Calculated properties

TiAlB4 (P6/mmm) / r2SCAN / formation energy: -0.52 eV per atom
ordered Cd0.25Mg0.75O (Cmmm) / LDA / elastic Debye temperature: 670.4 K
wurtzite GaN (P63mc), O on N's site next to S on N's site / r2SCAN / binding energy (positive if they attract) (O_N(+1) + S_N(+1) → O_N–S_N(+2)): -0.43 eV
LaZn2Al (Cmcm), (110) face, top layer La, then Al / r2SCAN / work function: 3.10 eV
71.6HfO2-17.9ZrO2-5.3Al2O3-5.3SiO2 glass (mol%) / r2SCAN+rVV10 (remark: a learned potential made the glass) / electronic dielectric constant: 4.32 / static dielectric constant: 19.0
Na2W4O13 (P-1) / r2SCAN / mean Bader basin volume (Na): 9.2 Å³ / mean Bader basin volume (W): 9.2 Å³ / mean Bader basin volume (O): 15.7 Å³
Cu2HgGeSeS3 (Cm), F_Se, in the growth that favours it most / r2SCAN with HSE06 band edges (remark: further charges may be stable) / formation energy with Fermi level in mid gap: 0.82 eV
Nb3GeN (Cmcm) / r2SCAN / elastic constant (C11): 333 GPa / elastic constant (C12): 155 GPa / elastic constant (C13): 176 GPa / elastic constant (C22): 308 GPa / elastic constant (C23): 164 GPa / elastic constant (C33): 422 GPa
La3Mg2Ga4 (C2/m) / r2SCAN / volume: 25.3 Å³ per atom
beta-AgGaO2, (010) face, 3.5 Å film / EV93 / surface electron affinity: 4.06 eV
Ti2ZnN (P63/mmc) / the RPA on formation and cohesion (on r2SCAN's orbitals) (remark: from hcp Ti) / formation energy by the RPA: -1.03 eV per atom
TiMoGaC (P63mc) / r2SCAN / absorption of a small sphere in water (400 to 700 nm): 10 μm²/μm³ / absorption of a small sphere in water (700 to 1350 nm): 4.8 μm²/μm³
Rb2Te3 (Pnma) / r2SCAN+rVV10 / lattice thermal conductivity in its best direction at 300 K by the Boltzmann equation in r2SCAN: 0.51 W/(m K)
K3NpO4(OH)2·2H2O (P21/c), (001) face, top layer O2H, then H / r2SCAN / surface energy: 0.46 J/m²
FrK3F4 (Cmmm) / HSE06 / lowest optical phonon at the zone centre (negative if imaginary): 53.46 cm⁻¹
ordered In0.2Ga0.8P0.6As0.4 (R3m), +1% uniaxial strain along [11-20] / SevenNet-0+D3(BJ) (machine-learned potential) / lowest optical phonon at the zone centre (negative if imaginary): 38.64 cm⁻¹
monoclinic GaAlO3 (C2/m), temperature: 300 / r2SCAN / lattice thermal conductivity along c at 300 K by the Boltzmann equation in r2SCAN: 22.62 W/(m K)
CrPS3 (C2/m), on the lattice of CrPSe3 / rev-vdW-DF2 / net magnetic moment: 0.56 μB per atom
ordered Ta0.5Nb0.5Co2B2 (Cmmm) / RPA@r2SCAN / formation energy: -0.47 eV per atom
Ca2Rh3Ge (R-3m) / r2SCAN / volume: 17.6 Å³ per atom
RbLiTlSb (R3m) / WC / volume: 33.0 Å³ per atom
MgFeVMo3O14 (P21) / r2SCAN+U / bulk modulus: 59 GPa
AuLi4 (I4/mmm) / r2SCAN / formation energy: -0.26 eV per atom
K3Nb(O2)4 (I-42m) / r2SCAN (remark: signs depend on the cell's orientation) / electrons' part of the Pockels coefficient (r63): 0.34 pm/V / electrons' part of the Pockels coefficient (r41): 0.34 pm/V
AgRhS2 (R-3m) / r2SCAN / volume: 19.3 Å³ per atom
amorphous Si54Na30B16 oxide / r2SCAN+rVV10 (remark: a learned potential made the glass) / electronic dielectric constant: 2.20 / static dielectric constant: 5.25
YSc2S2 (R-3m) / r2SCAN / resistivity times mean free path along worst axis: 25.2 ×10⁻¹⁶ Ω m² / spin polarisation of current: 20 %
zinc-blende BeTe(110)/tetragonal Si3Ge(112) [diamond structure (110)] heterostructure / r2SCAN+rVV10 with HSE06 band edges (remark: not checked against measurements) / valence offset (film less substrate): -0.60 eV / conduction offset (film less substrate): 0.96 eV
orthorhombic BaF2 (Pnma), neutral Ba vacancy, Ba-rich / r2SCAN / unrelaxed formation energy: 15.09 eV / change of net moment: 2 μB
K2ReF6 (P-3m1) / r2SCAN / net magnetic moment: 0.00 μB per atom
BaCoGe (P4/nmm) / r2SCAN+rVV10 / states at the Fermi level: 0.49 per eV per atom
C7H8S (P21), at 6 GPa / rVV10 / volume: 8.0 Å³ per atom